Crystal, Symmetry, System, Theory, Remark, Result
glassy La2O3, -, "native oxygen interstitial, averaged over sites", DFT-r2SCAN, the same calculation in HSE06 failed its lab check; a learned potential made the glass, (+/0) CTL above the VBM 0.23 eV; (0/-) CTL above the VBM 1.03 eV; (-/2-) CTL above the VBM 0.44 eV; (0/2-) CTL above the VBM 0.73 eV
V4GeC2, No. 63, -, DFT-r2SCAN, -, ρλ figure of merit along the worst transport axis 19.3 ×10⁻¹⁶ Ω m²
Ti3VO8, No. 21, -, r²SCAN+U, has imaginary modes; without LO-TO splitting, highest phonon wavenumber at q = 0 (without LO–TO splitting) 789 cm⁻¹
CuTaPS5, No. 2, -, r²SCAN+rVV10 shifted to the HSE06 gap, -, "theoretical absorption onset energy minus bandgap 0.42 eV; E_onset (direct absorption, α = 10/μm) 2.73 eV; direct absorption coefficient at 589 nm 1.4 per μm; η_max of an ideal 0.5 μm thick solar cell (direct transitions only) 19.2 %"
Cs3BaSr2Cl9, No. 164, -, r²SCAN+rVV10, -, unsigned quadrupole coupling constant (QCC) of Sr 4.29 MHz; position of the highest-frequency peak in the strontium NQR spectrum 0.714 MHz
SiO2, No. 122, O 1s photoelectron line, DFT-HSE06, -, core-level binding energy referenced to the VBM 527.89 eV
Na2CeNpCl8, No. 2, -, r²SCAN+U, -, net spin moment 0.42 μB per atom
YAuTe2, P-421m, -, DFT-HSE06, -, theoretical band-gap energy 0.85 eV
Sr3CaTi4O12, No. 5, (20-1) slab, r²SCAN+rVV10, about 0.5 eV less on a face of like energy, CBM depth below vacuum (semi-local functional) 3.94 eV; surface ionization potential (semilocal DFT) 6.45 eV
Na2Mg5(PO4)4, P-1, -, DFT-r2SCAN, -, P 3p PDOS per atom integrated over occupied states 1.0; occupied P 3p band centre relative to the VBM -4.97 eV; O 2p PDOS per atom integrated over occupied states 5.2; occupied O 2p band centre relative to the VBM -2.68 eV
Li5B4, P-3m1, -, DFT-r2SCAN, -, B0 33 GPa
2H-CuGaO2, -, temp. 300 K, DFT-r2SCAN, -, "intragrain lattice thermal conductivity along a for a grain size of 100 nm 12 W/m·K; κL ∥ b (within one 100 nm grain) 12 W/m·K; single-grain lattice thermal conductivity κl (c axis, 100 nm grain) 20 W/m·K"